DFT results

* lutetium orthotantalate (LuTaO₄) in I4₁/a, #88, O interstitial (Oᵢ), at the defect's most favorable μ limit: r2SCAN with HSE06 band edges (remark: further charges may be stable) energy of formation for net charge +1 with the electron chemical potential at the VBM 2.01 eV, energy of formation for net charge 0 with the electron chemical potential at the VBM 2.88 eV, energy of formation for net charge -1 with the electron chemical potential at the VBM 5.33 eV, energy of formation for net charge -2 with the electron chemical potential at the VBM 7.71 eV
* magnesium orthotellurate (Mg₃TeO₆) in R-3, #148, Mn dopant on a Mg site (Mn_Mg), at the defect's most favorable μ limit: r2SCAN with HSE06 band edges energy of formation for net charge +2 with the electron chemical potential at the VBM -3.63 eV, energy of formation for net charge +1 with the electron chemical potential at the VBM -2.02 eV, energy of formation for net charge -2 with the electron chemical potential at the VBM 11.03 eV
* rutile hafnium(IV) oxide in P4₂/mnm, #136, S dopant on an O site (S_O), at the defect's most favorable μ limit: r2SCAN with HSE06 band edges (remark: further charges may be stable) energy of formation for net charge +4 with the electron chemical potential at the VBM -3.60 eV, energy of formation for net charge +3 with the electron chemical potential at the VBM -1.69 eV, energy of formation for net charge +2 with the electron chemical potential at the VBM -0.81 eV, energy of formation for net charge +1 with the electron chemical potential at the VBM 0.63 eV, energy of formation for net charge 0 with the electron chemical potential at the VBM 2.00 eV
* NdMoO4Br in P-1, N on O's site, site 2i at 0.19 0.43 0.7, in the growth that favours it most: r2SCAN with HSE06 band edges (remark: further charges may be stable) energy of formation for net charge +1 with the electron chemical potential at the VBM 3.55 eV, energy of formation for net charge 0 with the electron chemical potential at the VBM 2.63 eV, energy of formation for net charge -1 with the electron chemical potential at the VBM 3.75 eV
* Y3Ga5O12 in Ia-3d, Mg on Y's site, in the growth that favours it most: r2SCAN with HSE06 band edges (remark: further charges may be stable) energy of formation for net charge +1 with the electron chemical potential at the VBM 3.00 eV, energy of formation for net charge 0 with the electron chemical potential at the VBM 2.54 eV, energy of formation for net charge -1 with the electron chemical potential at the VBM 3.99 eV
* fergusonite yttrium orthotantalate in C2/c, #15, H at an interstitial site (Hᵢ), at the defect's most favorable μ limit: r2SCAN with HSE06 band edges energy of formation for net charge +1 with the electron chemical potential at the VBM -1.98 eV, energy of formation for net charge -1 with the electron chemical potential at the VBM 6.13 eV
* titanite-type CaGe2O5 in C2/c, Cl on O's site, site 8f at 0.19 0.44 0.93, in the growth that favours it most: r2SCAN with HSE06 band edges (remark: further charges may be stable) energy of formation for net charge -1 with the electron chemical potential at the VBM 6.95 eV
* rhombohedral Bi2Se3 in R-3m, Se vacancy, site 6c at 0 0 0.21, in the growth that favours it most: r2SCAN+rVV10 with HSE06 band edges (remark: further charges may be stable) energy of formation for net charge +2 with the electron chemical potential at the VBM -0.02 eV, energy of formation for net charge +1 with the electron chemical potential at the VBM 0.60 eV, energy of formation for net charge 0 with the electron chemical potential at the VBM 1.04 eV